DFT results

crystal; symmetry; method; result
BeTe (beryllium telluride); P-3m1, trigonal; PET-MAD-S 1.6+D3(BJ) (machine-learned potential); "volume of the conventional unit cell (4 atoms) 93.30 Å³; volume per atom 23.33 Å³"
ZnIn2Se4 (zinc indium selenide); I-4, tetragonal; r²SCAN; volume of the conventional unit cell (14 atoms) 384.4 Å³